Computed values

crystal, space group, case, theory, remark, result
Mg2Pd6Cu, P42/mnm, -, DFT-r2SCAN, -, interband part of Im ε(ω) at a photon energy of 0.5 eV 53; interband part of Im ε(ω) at a photon energy of 0.75 eV 66; interband part of Im ε(ω) at a photon energy of 1 eV 43; interband part of Im ε(ω) at a photon energy of 1.25 eV 32; interband part of Im ε(ω) at a photon energy of 1.5 eV 24; interband part of Im ε(ω) at a photon energy of 2 eV 17
HfTiAuCu, P4mm, "(110) surface, 6.9 Å film", DFT-HSE06, doubtful: it includes the strain energy of another functional's geometry, surface energy 1.82 J/m^2
rhombohedral HfCoNiSi3, "R3m, rhombohedral", "neutral Co_i defect, 24-atom cell", MS0, -, DOS within ~0.4 eV of E_F 0.312 states/eV per atom
monoclinic Na2USnCl8, "P2/m, monoclinic", -, r2SCAN+U, -, volume per atom 29.4 A^3/atom
hexagonal YTiSi3, "P6_3/mmc, hexagonal", -, DFT-r2SCAN, -, Y-4d N(E_F) per eV per Y atom 0.20; Ti-3d N(E_F) per eV per Ti atom 0.55; Si-3p N(E_F) per eV per Si atom 0.12
rhombohedral ordered Mg0.6Zn0.4S0.6Se0.4, "R3m, rhombohedral", -, DFT-PBEsol, -, lowest Γ-point phonon frequency excluding acoustic modes (imaginary reported as negative) 32.18 1/cm; ε_∞ (isotropic average) 5.271; isotropically averaged refractive index n(λ → ∞) 2.296; n_e − n_o -0.081
rhombohedral NiMnTi2O6, "R3, rhombohedral", -, r2SCAN+U, -, Ni c-axis RMS displacement at 298 K 0.068 Å; Ni RMS displacement ⊥ c at 298 K 0.066 Å; Mn c-axis RMS displacement at 298 K 0.077 Å; Mn RMS displacement ⊥ c at 298 K 0.073 Å; Ti c-axis RMS displacement at 298 K 0.064 Å; Ti RMS displacement ⊥ c at 298 K 0.062 Å
rhombohedral ordered Mg0.8Zn0.2O, "R-3m, rhombohedral", -, DFT-PBEsol, -, harmonic mean of the directional hole effective masses 1.172 m₀; polycrystalline shear modulus in the Voigt-Reuss-Hill approximation 107.9 GPa; Hill Young's modulus E_H 265.9 GPa; elastic stiffness c11 327.7 GPa; elastic stiffness c12 90.10 GPa
monoclinic Mn2Fe(PO4)3, "C2/c, monoclinic", at 300 K, r2SCAN+U, -, lattice thermal conductivity κ_L 1.6 W/m-K; lattice thermal conductivity without isotope scattering 1.6 W/m-K; κ_lat (grain size 100 nm) 1.5 W/m-K; thermal diffusivity α (lattice only) 0.69 mm²/s; C_V/V 2.31 MJ/(m³ K)
Cd3Zn3S4Se2, C2/m, -, DFT-PBEsol, -, formation energy -0.49 eV atom⁻¹
monoclinic NiRh2Pt6, "C2/m, monoclinic", -, DFT-r2SCAN, "metallic, and in good metals electrons carry most of the heat", K/μ 2.63; longitudinal wave velocity 4.54 km s⁻¹; shear wave velocity 2.28 km s⁻¹; Debye velocity 2.56 km s⁻¹; Debye temperature 312 K; κ_min 0.85 W/m-K
orthorhombic Ca2Zn3Sn, "Fmmm, orthorhombic", -, DFT-r2SCAN, -, formation energy -0.43 eV atom⁻¹